crystal; symmetry; system; theory; remark; result; experimental value
Sc2Ru3Co; R-3m; +2% uniaxial strain along [0001], other dimensions held; PBEsol+DMFT; -; electronic heat capacity coefficient γ 16.470 mJ/(mol K²); -
AuVO2; R-3m; pressurized to 15 GPa; PBEsol+DMFT; -; electronic heat capacity coefficient γ 11.572 mJ/(mol K²); -
LaPt2O4; I41/a; -; DFT-r2SCAN; -; "energy above hull 0.0 meV/atom; cohesive energy 5.59 eV/atom; states at Fermi level 0.52 per eV per atom; unenhanced Sommerfeld coefficient 8.61 mJ/(mol K²); density 10.7 g/cm³; formation energy with spin-orbit coupling -1.796 eV/atom"; -
La5Ag4Au; P4/mmm; -; DFT-r2SCAN; -; "energy above hull 19 meV/atom; cohesive energy 3.83 eV/atom; states at Fermi level 0.77 per eV per atom; unenhanced Sommerfeld coefficient 18.1 mJ/(mol K²); density 7.96 g/cm³; formation energy with spin-orbit coupling -0.382 eV/atom"; -
CaCuSnS2; Pm; -; PET-MAD, harmonic, at constant volume, on a structure that the potential relaxed and DFT didn't; -; harmonic heat capacity at 298 K by a learned potential 117.5 J/(mol K); -
Sc4NbRh5; P4/mmm; -; DFT-r2SCAN; -; "energy above hull 51 meV/atom; cohesive energy 5.87 eV/atom; states at Fermi level 0.59 per eV per atom; unenhanced Sommerfeld coefficient 13.8 mJ/(mol K²); density 7.98 g/cm³"; -
YAg2Zn9; R-3m; -; DFT-r2SCAN; -; "energy above hull 46 meV/atom; cohesive energy 2.11 eV/atom; states at Fermi level 0.20 per eV per atom; unenhanced Sommerfeld coefficient 5.6 mJ/(mol K²); density 7.84 g/cm³"; -
Sc2TaC2; P-3m1; -; a learned potential, harmonic, on a structure that the potential relaxed and DFT didn't; -; "ratio of the lowest phonon gap's upper edge to its lower (1 if there is no gap) by a learned potential 1.63; zero-point energy by a learned potential 68.7 meV per atom; vibrational entropy at 298 K by a learned potential 90.5 J/(mol K)"; -
NbRh; P4/mmm; (101) surface, 11.4 Å slab; PBEsol+DMFT; doubtful: the cells may differ in a second way, such as a distortion that only some of them made, so their differences needn't come from the stated change; electronic heat capacity coefficient γ 3.820 mJ/(mol K²); -
Ce3ZrO7; Cmcm; -; r2SCAN+U; -; "energy above hull 6 meV/atom; states at Fermi level 1.14 per eV per atom; unenhanced Sommerfeld coefficient 29.5 mJ/(mol K²); density 6.41 g/cm³"; -
HgAs2S4; C2; -; r2SCAN+rVV10, harmonic, at constant volume; relaxed again to a volume 9% smaller than its try's; harmonic heat capacity at 298 K by r2SCAN 159.6 J/(mol K); -
CrVF6; R-3; -; r2SCAN+U; -; "isochoric heat capacity (50 K) 20.0 J/(mol K); isochoric heat capacity (100 K) 65.6 J/(mol K); isochoric heat capacity (200 K) 129.6 J/(mol K); isochoric heat capacity (298 K) 160.0 J/(mol K); isochoric heat capacity (600 K) 188.0 J/(mol K); isochoric heat capacity (1000 K) 195.2 J/(mol K)"; -
Ga3Bi; P63/mmc; -; DFT-r2SCAN; -; "energy above hull 207 meV/atom; cohesive energy 2.51 eV/atom; states at Fermi level 0.40 per eV per atom; unenhanced Sommerfeld coefficient 3.80 mJ/(mol K²); density 7.61 g/cm³; formation energy with spin-orbit coupling 0.201 eV/atom"; -
Mg2NiS3O; Amm2; -; PBEsol+DMFT; -; electronic heat capacity coefficient γ 3.080 mJ/(mol K²); -
Ti3Cu4; I4/mmm; +1% uniaxial strain along [001]; PBEsol+DMFT; -; electronic heat capacity coefficient γ 16.604 mJ/(mol K²); -
Y4ScAg; P4/mmm; -; DFT-r2SCAN; -; "energy above hull 55 meV/atom; cohesive energy 3.95 eV/atom; states at Fermi level 0.99 per eV per atom; unenhanced Sommerfeld coefficient 14.04 mJ/(mol K²); density 4.87 g/cm³"; -
NbCo4Ni; F-43m; -; DFT-r2SCAN; -; "energy above hull 80 meV/atom; cohesive energy 5.01 eV/atom; states at Fermi level 1.18 per eV per atom; unenhanced Sommerfeld coefficient 16.68 mJ/(mol K²); density 8.94 g/cm³"; -
Ti3PbC2; P63/mmc; -; DFT-r2SCAN; -; "energy above hull 0.0 meV/atom; cohesive energy 6.16 eV/atom; states at Fermi level 0.34 per eV per atom; unenhanced Sommerfeld coefficient 4.86 mJ/(mol K²); density 7.58 g/cm³; formation energy with spin-orbit coupling -0.813 eV/atom"; -
ordered MnAs0.25P0.75; Pmm2; -; DFT-r2SCAN; -; "energy above hull 28 meV/atom; cohesive energy 3.75 eV/atom; states at Fermi level 0.44 per eV per atom; unenhanced Sommerfeld coefficient 2.06 mJ/(mol K²); density 5.36 g/cm³"; -
PbAlTeO6; P-31c; -; DFT-r2SCAN; -; "energy above hull 43 meV/atom; cohesive energy 4.57 eV/atom; states at Fermi level 0.24 per eV per atom; unenhanced Sommerfeld coefficient 5.04 mJ/(mol K²); density 6.83 g/cm³; formation energy with spin-orbit coupling -1.667 eV/atom"; -
Co3Ni2; C2/m; -; PBEsol+DMFT; -; electronic heat capacity coefficient γ 95.75 mJ/(mol K²); -
LaPtAgAl2; P4/nmm; -; DFT-r2SCAN; -; "energy above hull 3 meV/atom; cohesive energy 4.77 eV/atom; states at Fermi level 0.61 per eV per atom; unenhanced Sommerfeld coefficient 7.25 mJ/(mol K²); density 8.06 g/cm³; formation energy with spin-orbit coupling -0.830 eV/atom"; -
LaAl4; Imma; -; DFT-r2SCAN; -; "energy above hull 43 meV/atom; cohesive energy 4.00 eV/atom; states at Fermi level 0.30 per eV per atom; unenhanced Sommerfeld coefficient 3.55 mJ/(mol K²); density 3.93 g/cm³"; LaAl4 (rhombic): density = 4.167 g/cm³ (X-ray density)
dinickel boride (Ni2B); I4/mcm; -; PBEsol+DMFT; -; electronic heat capacity coefficient γ 5.571 mJ/(mol K²); -
Sr2SbI; R-3m; -; PET-OMAD-S (machine-learned potential); -; "lowest optical phonon at the zone centre (negative if imaginary) 51.33 cm⁻¹; mean linear thermal expansion coefficient at 300 K 34.10 10⁻⁶/K; thermal expansion coefficient across the c axis at 300 K 26.62 10⁻⁶/K; thermal expansion coefficient along the c axis at 300 K 49.05 10⁻⁶/K; mean Grüneisen parameter at 300 K 1.991; heat capacity at constant pressure at 300 K 104.12 J/(mol K)"; -
AuInS2; R-3m; -; DFT-r2SCAN; -; "lowest optical phonon at the zone centre (negative if imaginary) 65.42 cm⁻¹; mean linear thermal expansion coefficient at 300 K 5.885 10⁻⁶/K; thermal expansion coefficient across the c axis at 300 K 6.624 10⁻⁶/K; thermal expansion coefficient along the c axis at 300 K 4.406 10⁻⁶/K; mean Grüneisen parameter at 300 K 0.652; heat capacity at constant pressure at 300 K 91.64 J/(mol K)"; -
BaAcAg4; P6/mmm; -; DFT-r2SCAN; -; "energy above hull 2 meV/atom; cohesive energy 3.14 eV/atom; states at Fermi level 0.62 per eV per atom; unenhanced Sommerfeld coefficient 8.82 mJ/(mol K²); density 7.71 g/cm³; formation energy with spin-orbit coupling -0.304 eV/atom"; -
Sr2Mg3Ir2; C2/m; -; DFT-r2SCAN; -; "energy above hull 31 meV/atom; cohesive energy 3.58 eV/atom; states at Fermi level 0.41 per eV per atom; unenhanced Sommerfeld coefficient 6.79 mJ/(mol K²); density 6.33 g/cm³; formation energy with spin-orbit coupling -0.277 eV/atom"; -
TaWMo2Co12; P-6m2; (0001) biaxial strain, ε = +1%; PBEsol+DMFT; -; electronic heat capacity coefficient γ 82.43 mJ/(mol K²); -
In2AlAsSe3; Cm; -; a learned potential, harmonic, on a structure that the potential relaxed and DFT didn't; -; "ratio of the lowest phonon gap's upper edge to its lower (1 if there is no gap) by a learned potential 1.07; zero-point energy by a learned potential 31.4 meV per atom; vibrational entropy at 298 K by a learned potential 254.1 J/(mol K)"; -
Ni3Cd; I4/mmm; -; PBEsol+DMFT; -; electronic heat capacity coefficient γ 42.60 mJ/(mol K²); -
NaLi3Ge2; Pnma; -; DFT-r2SCAN; -; "energy above hull 0.0 meV/atom; cohesive energy 2.61 eV/atom; states at Fermi level 0.17 per eV per atom; unenhanced Sommerfeld coefficient 2.34 mJ/(mol K²); density 2.89 g/cm³"; -